Calculated properties

Mg3Ga4Al (Pmma, #51) / r2SCAN / optical dielectric constant (real part, 633 nm) -34 / Im(ε) at 633 nm 22
Sc3Cu4 (I4/mmm, #139) / r2SCAN / maximum ρλ over the transport axes 47.0 ×10⁻¹⁶ Ω m²
TiTaVO6 (P42nm, #102) / r2SCAN+U / single-axis rms displacement u_rms (Ti, 298 K) 0.080 angstrom / single-axis rms displacement u_rms (Ta, 298 K) 0.070 angstrom / single-axis rms displacement u_rms (V, 298 K) 0.061 angstrom / single-axis rms displacement u_rms (O, 298 K) 0.077 angstrom
Mg4Ga2Bi (I-4m2, #119) / r2SCAN / density of states at the Fermi level with spin-orbit coupling 0.23 per eV per atom
Bi3OTe3 (P63/m, #176) / r2SCAN+rVV10 / Te 5s orbital occupancy per atom 1.9 / occupied Te 5s band centre relative to EF -11.64 eV / Te 5p orbital occupancy per atom 4.3 / occupied Te 5p band centre relative to EF -3.04 eV
Y6InSe3S2 (C2/m) / r2SCAN (remark: metallic, and in good metals electrons carry most of the heat) / B/G ratio 1.80 / vl 4.94 km/s / shear sound velocity 2.79 km/s / average sound speed v_avg 3.10 km/s / ΘD 320 K / minimum lattice contribution to the thermal conductivity 0.70 W/(m·K)
CoRh9Pt2 (P4/mmm) / r2SCAN / formation energy from the elements -0.01 eV per atom
tungstenite (WS2) (P63/mmc, #194), Re atom occupying a W lattice site paired with a missing W atom / HSE06 (remark: Re_W–v_W(-3) may not be converged; the donor level of Re_W is probably too deep; v_W(-3) may not be converged) / pairing energy (energy cost of separating the pair) for n-type limit, EF = Ec 1.27 eV
In4AlSb5 (R3m, #160) / PET-OMat-S (machine-learned potential) / volume 35.2 Å^3/atom
Ti3Pd6Sn (P-1) / r2SCAN / nearest-neighbour Ti–Pd distance 2.66 angstrom / nearest-neighbour Pd–Sn distance 2.70 angstrom
amorphous Si0.68Y0.18P0.14O1.98 / r2SCAN (remark: a learned potential made the glass) / static dielectric constant 6.295
Ca2CuTaO6 (P21/c, #14) / r2SCAN+U / density 6.11 g cm⁻³ / energy above the convex hull of competing phases 56 meV per atom
junction between In0.8125Al0.1875As and InAs0.125P0.875 on InP(001) / HSE06 + SOC / conduction band offset Ec(InAs0.125P0.875) − Ec(In0.8125Al0.1875As) 0.145 eV / valence band offset Ev(In0.8125Al0.1875As) − Ev(InAs0.125P0.875) 0.338 eV / calculated band gap Eg of In0.8125Al0.1875As 0.751 eV / calculated band gap Eg of InAs0.125P0.875 1.234 eV
amorphous Si0.82P0.18O2.09 / r2SCAN+rVV10 (remark: a learned potential made the glass) / harmonic specific heat at 500 K 0.965 J/(g K) / harmonic specific heat at 600 K 1.03 J/(g K)
LaAu2Al (R-3m, #166) / r2SCAN / density of states at the Fermi level with spin-orbit coupling 0.72 per eV per atom
CaGe(SO4)3 (R3c, #161) / r2SCAN / O 2p orbital occupancy per atom 4.9 / occupied O 2p band centre relative to the VBM -2.93 eV
LaCoInGaBi (Pmm2), 2 + 2 superlattice / r2SCAN / density of electronic states g(E) within roughly 0.4 eV on either side of the Fermi level 0.640 states/eV per atom / isotropic shear modulus μ (Hill approximation) 26.79 GPa / E_VRH 71.16 GPa / Hill-averaged Poisson ratio 0.328 / polycrystalline longitudinal sound velocity 3.591 km/s / polycrystalline shear wave velocity 1.816 km/s
KCrZrS4 (Pm, #6) / r2SCAN shifted to the HSE06 gap / calculated optical absorption onset relative to Eg 0.18 eV / photon energy hν at the 10 per micron onset of direct absorption 2.48 eV / direct optical absorption coefficient α at λ = 589 nm 0.60 per μm / maximum theoretical PV efficiency for a 0.5-micrometer-thick absorber (direct absorption only) 19.4 %
Ti2V4Ga3N3 (C2/c, #15) / r2SCAN / K0 152 GPa
MnRhNiIn (Pmmm, #47) / LDA / θD^el 376.8 K
junction between strontium titanate and LaAl0.5Sc0.5O3 on LaAl0.5Sc0.5O3(001) / a dielectric-dependent hybrid + SOC / valence band offset Ev(SrTiO3) − Ev(LaAl0.5Sc0.5O3) 0.360 eV / calculated band gap Eg of SrTiO3 3.439 eV / calculated band gap Eg of LaAl0.5Sc0.5O3 6.399 eV
Ba2TiSnO6 (Fm-3m, #225), Ti antisite on the Sn site / HSE06 / transition level (+2/0) above Ev 0.77 eV / transition level (+2/0) below Ec 3.71 eV / acceptor level (0/-1) above Ev 3.59 eV / acceptor level (0/-1) below Ec 0.89 eV / double acceptor level (-1/-2) above Ev 4.14 eV / double acceptor level (-1/-2) below Ec 0.34 eV
MgCuZn11 (C2/m, #12) / r2SCAN / ε2 at 0.5 eV excluding the intraband (Drude) term 164 / ε2 at 0.75 eV excluding the intraband (Drude) term 101 / ε2 at 1 eV excluding the intraband (Drude) term 56 / ε2 at 1.25 eV excluding the intraband (Drude) term 41 / ε2 at 1.5 eV excluding the intraband (Drude) term 35 / ε2 at 2 eV excluding the intraband (Drude) term 26
BaNi2Ga2 (Fddd, #70) / r2SCAN / Ga 4p orbital occupancy per atom 2.5 / occupied Ga 4p band centre relative to EF -2.45 eV